Computed values

* NbRu$_2$Al(110) surface (Fm-3m), 4.4 Å film: DFT-PBE density of states within about 0.2 eV of the Fermi level 0.841 states/eV per atom
* CsCl-type CoAl, -2% uniaxial strain along [001]: DFT (LDA) density of states within about 0.2 eV of the Fermi level 0.426 states/eV per atom
* D019 La$_3$Al: DFT-PBEsol density of states within about 0.2 eV of the Fermi level 1.136 states/eV per atom
* LaNi$_2$P$_2$ (I4/mmm), on the lattice of CaNi2P2: DFT (LDA) density of states within about 0.2 eV of the Fermi level 0.340 states/eV per atom
* Ca$_2$Pd$_2$Mg (Immm), on the lattice of Ca2Pd2Ag: DFT-PBEsol density of states within about 0.2 eV of the Fermi level 0.425 states/eV per atom
* FeCoNi(001) surface (P2/m), 12.3 Å film: DFT-PBE density of states within about 0.2 eV of the Fermi level 0.876 states/eV per atom, spin polarisation near the Fermi level -64.34 %, largest spin moment on one atom 2.776 μB
* CsCl-type Mg$_{0.5}$Hg$_{0.5}$: DFT (LDA) density of states within about 0.2 eV of the Fermi level 0.333 states/eV per atom, mean Fermi velocity 14.09 10⁵ m/s
* B2 YRh: optB88-vdW (remark: doubtful) density of states within about 0.2 eV of the Fermi level 0.374 states/eV per atom, mean Fermi velocity 3.489 10⁵ m/s
* anti-CdI2-type Ta$_2$C, at 9 GPa: DFT-r2SCAN density of states within about 0.2 eV of the Fermi level 0.213 states/eV per atom, mean Fermi velocity 5.034 10⁵ m/s, Drude plasma energy (mean over directions) 3.920 eV, Drude plasma energy (in the basal plane) 3.782 eV, resistivity times mean free path, ρλ (mean over directions) 21.72 10⁻¹⁶ Ω m², resistivity times mean free path, ρλ (in the basal plane) 23.23 10⁻¹⁶ Ω m²
* TaWSe$_4$ (Pmmn), free-standing 2D crystal, 2 layers: DFT (LDA) density of states within about 0.2 eV of the Fermi level 0.550 states/eV per atom
* Ti$_3$Nb$_2$N$_5$ (R-3m), at 3 GPa: DFT-PBE density of states within about 0.2 eV of the Fermi level 0.428 states/eV per atom
* K (Im-3m), -1.6% biaxial strain in the (110) plane: PBE+D3(BJ) density of states within about 0.2 eV of the Fermi level 0.722 states/eV per atom, mean Fermi velocity 8.360 10⁵ m/s, Drude plasma energy (mean over directions) 4.301 eV, resistivity times mean free path, ρλ (mean over directions) 21.15 10⁻¹⁶ Ω m², energy relative to the unstrained cell 0.893 meV/atom, mean in-plane stress, positive in tension -0.126 GPa; vs experiment: unstrained K (bcc, Im-3m): plasma energy = 3.72 eV (optical)